Simulation summary

With HISS+SOC, we obtain for Ti₆Mn₃TlCd₂ [No. 65] a volume of the unit cell (Z = 2) of 377.1 Å³. With DFT (LDA), we obtain for Cu [Fm-3m] a conventional cell volume of 43.43 Å³ and a number of atoms in the cell of 4. With PBE+D3(BJ), we obtain for K4SbP2 [Cmcm] a conventional cell volume (28 atoms) of 896.8 Å³. With MACE-MPA-0 (machine-learned potential), we obtain for Ru₂Cu₃Al₅ [No. 12] a cell volume of 287.5 Å³ and a number of formula units Z of 2. With DFT (PBEsol), we obtain for WReO6 [P4/mmm] a conventional cell volume of 108.6 Å³ and a number of formula units Z of 1. Calculations on BNH5Cl [Cmc21] with SevenNet-l3i5+D3(BJ) (machine-learned potential) yield a cell volume of 305.1 Å³, a number of formula units Z of 4 and a volume per atom of 9.536 Å³. Calculations on Pb₂CuO₂Cl₂ [No. 139] with DFT (LDA) yield a unit cell volume of 239.6 Å³ and a number of formula units Z of 2. With HSEsol, we obtain for Cs₂NaP₇ [No. 1] a volume of the unit cell (Z = 1) of 290.2 Å³. Calculations on Sr₆SeSTe₄ [No. 12] with vdW-DF-cx yield a unit cell volume (24 atoms) of 805.8 Å³. With DFT (LDA), we obtain for MgCd2ZnSe4 [Cm] a conventional cell volume of 410.5 Å³ and a number of formula units Z of 2. Calculations on Mg₅Y [No. 123] with MACE-MPA-0 (machine-learned potential) yield a unit cell volume of 146.7 Å³, a number of formula units Z of 1 and a volume per atom of 24.46 Å³. Calculations on CPN₃ [No. 5] with r2SCAN+rVV10 yield a conventional cell volume of 212.0 Å³, a number of atoms in the cell of 20 and a volume per atom of 10.60 Å³.